Calculated properties

At the r2SCAN, harmonic level, rock-salt NaF (Fm-3m) shows a ratio of the lowest phonon gap's upper edge to its lower (1 if there is no gap) by r2SCAN of 1, a zero-point energy by r2SCAN of 43.2 meV per atom and a vibrational entropy at 298 K by r2SCAN of 49.2 J/(mol K). In experiments on it, the standard entropy is 51 J/(mol K) (cubic, 298 K). According to r2SCAN+rVV10, Ag$_4$Te$_3$ (No. 227) has an energy above hull of 133 meV/atom, a cohesive energy of 2.82 eV/atom, a states at Fermi level of 0.19 per eV per atom, an unenhanced Sommerfeld coefficient of 3.08 mJ/(mol K²), a density of 6.88 g/cm³ and a formation energy with spin-orbit coupling of 0.069 eV/atom.